[PBEsol+D3(BJ)] GaAl2P3 in P3m1: unit cell volume = 120.5 Å³, number of formula units Z = 1
[vdW-DF-C09] S₂TlY in R3̄m: volume of the conventional unit cell (hexagonal axes, Z = 3) = 303.2 Å³
[PET-MAD-S 1.6 (machine-learned potential)] C₂NbSi in R3m: unit cell volume (hexagonal axes) = 146.3 Å³, number of atoms in the cell = 12
[DFT (PBEsol)] Ru₅Ta in P6̄2m: cell volume (6 atoms) = 83.91 Å³
[DFT (PBE)] GeSiO4 in P63: volume of the unit cell = 204.0 Å³, number of formula units Z = 2, volume per atom = 17.00 Å³
[DFT (PBEsol)] Al₂MnRe₃ in Amm2 (remark: doubtful: it relaxed to a cell whose proportions differ from the given one's by over 8%): volume of the unit cell (12 atoms) = 161.7 Å³
[hybrid DFT (HSE06)] LiO₈Ta₃ in C2/c: cell volume V = 551.5 Å³, number of formula units Z = 4
[DFT (r2SCAN)] Sr2Nb2O7 in Cmc21: unit-cell volume = 610.6 Å³, number of formula units Z = 4, volume per atom = 13.88 Å³
[DFT (PBEsol)] ordered Cd₀.₅Mg₀.₅S₀.₅Te₀.₅ in I4̄m2: cell volume (16 atoms) = 361.8 Å³
[DFT (PBEsol)] beta-manganese selenide (remark: not the ground state): volume of the unit cell = 196.8 Å³, number of formula units Z = 4, volume per atom = 24.60 Å³
[PET-MAD-S 1.6 (machine-learned potential)] alpha-AlF3 in R-3c: volume of the unit cell (hexagonal axes) = 257.2 Å³, number of atoms in the cell = 24
[r2SCAN+rVV10] C12H16O7 in P-1: conventional cell volume = 607.6 Å³, number of atoms in the cell = 70
[hybrid DFT (HSE06)] HfTiNbAu in P4mm: unit cell volume = 73.34 Å³, number of formula units Z = 1
[r2SCAN+U] O₅Ti₂V in Cmcm: unit cell volume (Z = 4) = 370.9 Å³, volume per atom = 11.59 Å³
[DFT (r2SCAN)] Al₃Re₄ in R3̄: unit cell volume (hexagonal axes, 42 atoms) = 593.9 Å³
[DFT (r2SCAN)] bismuth manganite in Pnma: unit-cell volume (Z = 4) = 237.4 Å³
[PET-OMat-S (machine-learned potential)] mu-Ni₇Ta₆: volume of the unit cell (hexagonal axes) = 540.4 Å³, number of formula units Z = 3
[rev-vdW-DF2] Hf₂Se₆Sn in P3̄m1: unit cell volume = 228.7 Å³, number of atoms in the cell = 9
[DFT (PBEsol)] Ir₄SnZn₃ in I4/mmm: unit-cell volume = 227.9 Å³, number of formula units Z = 2
[DFT (PBEsol)] Au₆Ba₂PdSi in R3̄m: conventional cell volume (hexagonal axes, 30 atoms) = 701.9 Å³
[PW91] 2H-silicon carbide in P6₃mc: unit cell volume = 42.57 Å³, number of formula units Z = 2
[SevenNet-l3i5 (machine-learned potential)] Cu₂O₃Sr in Cmmm: conventional cell volume (12 atoms) = 163.3 Å³
[r2SCAN+D3(BJ)] V2Se in P4/nmm: unit-cell volume (6 atoms) = 92.87 Å³
[DFT (r2SCAN)] Cd2Al3GaS8 in C2: cell volume (28 atoms) = 635.8 Å³, volume per atom = 22.71 Å³
[rev-vdW-DF2] ordered SnS₀.₂₅Se₀.₅Te₀.₂₅ in Pm: volume of the conventional unit cell (8 atoms) = 224.9 Å³
[PET-MAD-S 1.6 (machine-learned potential)] Sc₂Te in P6₃/mmc: cell volume V (Z = 2) = 158.2 Å³
[DFT (r2SCAN)] NpO₆Rb₂Tl₃ in C2/m: cell volume (24 atoms) = 493.4 Å³, volume per atom = 20.56 Å³
[DFT (r2SCAN)] NbPtGe in Pnma: unit cell volume = 192.4 Å³, number of formula units Z = 4, volume per atom = 16.03 Å³
[r2SCAN+rVV10] NaCl-type thorium monosulfide: unit cell volume = 185.7 Å³, number of formula units Z = 4
[DFT (PBE)] wurtzite aluminum nitride: volume of the conventional unit cell (Z = 2) = 42.52 Å³
[SCAN] Ag₅CsTe₃ in P4₂/mnm: unit cell volume = 980.3 Å³, number of formula units Z = 4
[DFT (PBEsol)] O₆Pt₃Sr in Cmmm: unit cell volume (Z = 2) = 245.7 Å³